Simulation summary

compound	symmetry	theory	volume [Å³ per atom]
BaNiZn$_{11}$	C2/m	r²SCAN	16.1
HfZr2TaN4	P2/m	r²SCAN	11.5
LaPtGaSi	Cmcm	r²SCAN	20.6
PtIr	Pmmn	rMS-RPBEl	14.5